DFT results

crystal	space group	system	method	remark	result
CrO(OH)	R3m	-	r2SCAN+U+rVV10	-	average chromium spin moment with its induced spin polarisation included 3 μ_B
CeAg2Cd	Fm-3m	on the lattice of CeAg2In	r²SCAN	doubtful	lowest zone-center optical phonon frequency (negative if imaginary) 63.38 1/cm
magnesium niobium nickel antimonide (Mg2NbNi3Sb3)	Cc	-	r²SCAN	-	mh* at 4° from [101] 0.55 m0; effective hole mass parallel to b 0.77 m0; mh* at 4° from [10−1] 1.3 m0
4H-SiC–amorphous GaTaO4 interface	-	-	r²SCAN	a learned potential made the glass	gate insulator density ρ_ins 5.92 g/cm³; gate dielectric optical permittivity ε_opt 3.50